compound & symmetry & system & theory & result & experiment \\
\hline
MoAsTe & R3̄m & - & r2SCAN+D4 & crystal density 7.40 g/cm^3; energy above the convex hull of competing phases 35 meV atom⁻¹ & - \\
Mn₄AsCl₅ & C2/m & - & r2SCAN+U+rVV10 & crystal density 3.60 g/cm^3; energy above the convex hull of competing phases -20 meV atom⁻¹ & - \\
vacancy-ordered double perovskite Rb₂PtI₆ & - & - & r2SCAN+rVV10 & crystal density 5.36 g/cm^3; energy above the convex hull of competing phases -56 meV atom⁻¹; cohesion energy 2.74 eV per atom & - \\
KCoVO₄ & I4̄ & - & PBE & crystal density 2.85 g/cm^3; energy above the convex hull of competing phases 45 meV atom⁻¹; cohesion energy 5.30 eV per atom & - \\
Ba₂CuSbO₆ & Fm3̄m & - & r2SCAN & crystal density 7.01 g/cm^3; cohesion energy 4.76 eV per atom & - \\
LiCrPO₄ & P2₁/m & - & r2SCAN+U+rVV10 & crystal density 3.54 g/cm^3; energy above the convex hull of competing phases 48 meV atom⁻¹ & - \\
Y₃Rh₂ & R3̄ & - & r2SCAN & crystal density 6.72 g/cm^3; energy above the convex hull of competing phases 7 meV atom⁻¹; cohesion energy 5.41 eV per atom; total density of states (TDOS) at EF 0.60 per eV per atom & - \\
Ba₂Pd₂Ge & Fdd2 & - & r2SCAN & crystal density 7.08 g/cm^3; energy above the convex hull of competing phases 19 meV atom⁻¹; cohesion energy 3.94 eV per atom; total density of states (TDOS) at EF 0.07 per eV per atom & - \\
LiSnF₃ & P4mm & - & r2SCAN & crystal density 4.77 g/cm^3; energy above the convex hull of competing phases 48 meV atom⁻¹; cohesion energy 4.13 eV per atom & - \\
ordered Ba₁.₅Ca₀.₅AuBi & Pn3̄m & no spin & r2SCAN+rVV10 & crystal density 7.82 g/cm^3; cohesion energy 3.65 eV per atom & - \\
SrCaLu₂O₅ & Cmcm & - & r2SCAN & crystal density 7.28 g/cm^3; energy above the convex hull of competing phases 25 meV atom⁻¹; cohesion energy 6.49 eV per atom & - \\
Fr2MgSnTe4 & C2/c & - & r2SCAN+rVV10 & crystal density 5.23 g/cm^3; energy above the convex hull of competing phases 8 meV atom⁻¹ & - \\
CsBCl4 & F-43m & - & PBE & crystal density 2.22 g/cm^3; energy above the convex hull of competing phases -64 meV atom⁻¹; cohesion energy 3.52 eV per atom & - \\
MgGaAlH₈ & P2 & - & r2SCAN+rVV10 & crystal density 1.97 g/cm^3; energy above the convex hull of competing phases 66 meV atom⁻¹; cohesion energy 2.52 eV per atom & - \\
Pb₇S₂Br₁₀ & Pm & no spin & PBE & crystal density 5.82 g/cm^3; cohesion energy 2.95 eV per atom & Pb7S2Br10 (hexagonal, P63/m): density = 6.817 g/cm³ (calculated from X-ray cell) \\
BeGeCl₄ & P2₁/m & - & vdW-DF-cx & crystal density 2.54 g/cm^3; energy above the convex hull of competing phases 57 meV atom⁻¹ & - \\
MoSCl & F4̄3m & - & r2SCAN+rVV10 & crystal density 4.76 g/cm^3; energy above the convex hull of competing phases -40 meV atom⁻¹; cohesion energy 4.60 eV per atom & - \\
Ga3AlP4 & I-42m & - & PBEsol & crystal density 3.700 g/cm^3; mean nearest-neighbor separation 2.357 Å; length of lattice vector a 5.447 Å; cell parameter along the c axis 10.89 Å; average distance from the P site to its 4 nearest neighbors 2.359 Å & - \\
Cu2InGaS4 & I-4 & - & r2SCAN & crystal density 4.59 g/cm^3; energy above the convex hull of competing phases 4 meV atom⁻¹; cohesion energy 3.78 eV per atom & - \\
HgAl₂O₄ & I4̄ & - & PBE & crystal density 5.32 g/cm^3; energy above the convex hull of competing phases 64 meV atom⁻¹; cohesion energy 4.94 eV per atom & - \\
LiI & Fddd & - & PBE & crystal density 2.80 g/cm^3; energy above the convex hull of competing phases 34 meV atom⁻¹; cohesion energy 2.67 eV per atom & LiI (Fm-3m): density = 4.06 g/cm³ (298 K), cohesive energy = 536.62 kJ/mol, or 2.7808 eV per atom (298 K) \\
ordered Hf₀.₅Zr₀.₅Tc & Fm3̄m & - & r2SCAN & crystal density 11.12 g/cm^3; energy above the convex hull of competing phases 0 meV atom⁻¹; cohesion energy 6.59 eV per atom; total density of states (TDOS) at EF 0.81 per eV per atom & - \\
TcSb2 & Pnnm & - & r2SCAN+rVV10 & crystal density 8.52 g/cm^3; cohesion energy 4.14 eV per atom; total density of states (TDOS) at EF 0.31 per eV per atom & - \\
CuNb3PS4 & Pmm2 & - & r2SCAN & crystal density 5.22 g/cm^3; cohesion energy 5.38 eV per atom; total density of states (TDOS) at EF 0.29 per eV per atom & - \\